formula	space group	system	method	remark	result
Na₂AlGaS₃Te	P1	-	DFT-r2SCAN	-	electron effective mass 0.30 m_e
β-Ga₂O₃	-	Hf(Ga)-Ca(Ga) associate	DFT-HSE06	-	transition level above valence band (+1/0) 0.49 eV; transition level below conduction band (+1/0) 3.70 eV
Ca₅Al₂Si₂N₈	Pbcn	at 300 kelvin	DFT-r2SCAN	-	lattice thermal conductivity 4.5 W/(m K); isotopically pure lattice thermal conductivity 4.6 W/(m K); lattice thermal conductivity in 100 nm grains 3.3 W/(m K); lattice thermal diffusivity 2.0 mm²/s; isochoric heat capacity 2.29 MJ/(m³ K); heat capacity weighted anharmonic linewidth percent of frequency 1.7
C10H18Cu2N4O10	P-1	(01-1) surface, ending in H over H, half a plane of H and N, from the bulk band edges	DFT-HSE06	-	surface electron affinity 2.28 eV
TlSrPuBr₆	P-31c	-	r²SCAN+U	-	mean Bader charge (Tl) 0.75 e; mean Bader charge (Sr) 1.60 e; mean Bader charge (Pu) 1.96 e; mean Bader charge (Br) -0.72 e
TiIrCuIn	F-43m	+1.6% biaxial strain in the (111) plane	vdW-DF3-opt1	-	density of states within about 0.2 eV of the Fermi level 0.851 states/eV per atom; mean Fermi velocity 2.870 10⁵ m/s
CdSn₀.₃₆₇Si₀.₆₃₃P₂	I-42d	random-alloy phase	DFT-HSE06	-	calculated band gap with spin-orbit coupling 2.00 eV
As₁₀Te₃	R-3m	-	r²SCAN+rVV10	-	reflectance (450 nm) 71 %; reflectance (550 nm) 63 %; reflectance (633 nm) 64 %; reflectance (650 nm) 64 %
YNi₄Ge	Cmmm	-	DFT-r2SCAN	-	reflectance (450 nm) 51 %; reflectance (550 nm) 60 %; reflectance (633 nm) 63 %; reflectance (650 nm) 63 %
TiTaMn	Imma	-	DFT-r2SCAN	-	magnetic moment 0.16 μB/atom
Sc3Zr3TaN8	R-3m	-	DFT-r2SCAN	-	electrons per atom (filled shells, N 2p) 4.2; band centre from the Fermi level (filled shells, N 2p) -4.28 eV
iron(110) on top of niobium pentoxide (110) (B-type pentoxide structure)	-	-	r²SCAN+rVV10	-	spacing 1.47 Å
In0.0625Al0.9375N/GaN on In0.0625Al0.9375N(0001)	-	-	HSE06+SOC	-	electron barrier from the first layer into the second -0.965 eV; calculated first layer's gap 4.946 eV; calculated second layer's gap 3.301 eV
CsAuS	Cmcm	at 300 kelvin	r²SCAN+rVV10	-	median speed (heat carriers along the best direction) 1.7 km/s; median lifetime (heat carriers along the best direction) 7.2 ps
La₃Ni₂Si₇	Cmmm	-	DFT-r2SCAN	-	permittivity at 633 nm (ε1) -2.4; permittivity at 633 nm (ε2) 24
NaRuF6	R-3	-	r²SCAN+SOC	-	magnetic anisotropy constant -0.28 MJ/m³; magnetic anisotropy energy -0.20 meV per magnetic atom
VMnFe₂	F-43m	-	DFT-r2SCAN	-	mean Bader basin volume (V) 10.6 Å³; mean Bader basin volume (Mn) 12.6 Å³; mean Bader basin volume (Fe) 13.0 Å³
Cd₂B₂O₅	P-1	Si(B), 2i, frac. coords. 0.33 0.33 0.66, growth conditions minimizing the defect's E_form	r²SCAN with HSE06 band edges	-	formation energy with Fermi level at valence band top (charge +1) -1.63 eV; formation energy with Fermi level at valence band top (charge -1) 6.30 eV
monoclinic ZrO2	P21/c	Mg on Zr's site next to interstitial F	DFT-r2SCAN	Mg_Zr–F_i can rearrange into a lower defect	metastable transition level above valence band (-2/-3) 1.24 eV
ordered Ta₂Se₀.₅S₀.₅	P4mm	-	r²SCAN+rVV10	-	layer strain when freed 0.0 %; layer spacing in the crystal 9.62 Å; shortest contact between layers 3.49 Å
SrCa3Pt8	R3m	-	DFT-r2SCAN	-	formation energy -1.00 eV/atom
zircon-type ZrSiO₄	-	V(Si)-F(O) associate	DFT-HSE06	F_O–v_Si can rearrange into a lower defect; shallow levels aren't counted	lowest stable charge -3 e
As₂SO₆(001) with a CaGa₂As₂(10-14) overlayer	-	-	r²SCAN+rVV10 with HSE06 band edges	-	valence offset (film less substrate) 5.02 eV; conduction offset (film less substrate) -0.30 eV
C₁₆H₁₄N₂O₆S₂	P2₁/c	-	r²SCAN+rVV10	-	energy above hull 266 meV/atom; cohesive energy 4.98 eV/atom; density 1.63 g/cm³
Hg2Sn2SeTe3	C2/m	on the lattice of Pb2Sn2SeTe3	vdW-DF3-opt1	-	density of states within about 0.2 eV of the Fermi level 0.422 states/eV per atom
MgRuGa	Cmcm	-	DFT-r2SCAN	-	bulk modulus 75 GPa
Y₃Si₅ deposited on silicon(111), with interfacial H	-	-	DFT-r2SCAN	-	interface energy 0.05 J/m²
SeAtBr	P1	-	r²SCAN+rVV10	-	energy above hull 39 meV/atom; density 5.28 g/cm³; formation energy with spin-orbit coupling -0.080 eV/atom
melt-quenched amorphous Ge-Se-Te-Sb (27 at.% Se, 26 at.% Te and 19 at.% Sb, balance Ge)	-	-	r²SCAN with HSE06's shift	a learned potential made the glass	refractive index at 1550 nm 4.239
rhombohedral PbNb₂O₆	R3m	-	r²SCAN+rVV10 with the gap of HSE06, with independent particles	-	film's extinction coefficient k at 248 nm 0.74; film's refractive index n at 248 nm 3.45
Y₅Ru₃Ga₂	I2₁3	-	DFT-r2SCAN	-	electrons per atom (filled shells, Y 4d) 2.0; band centre from the Fermi level (filled shells, Y 4d) -1.89 eV; electrons per atom (filled shells, Ru 4d) 7.6; band centre from the Fermi level (filled shells, Ru 4d) -1.88 eV; electrons per atom (filled shells, Ga 4s) 1.2; band centre from the Fermi level (filled shells, Ga 4s) -6.75 eV
Li₄Ni₃Sn(PO₄)₄	Pm	-	derived from displacements and Berry phases for the dielectric response (r²SCAN+U)	-	lowest polar vibration 81 cm⁻¹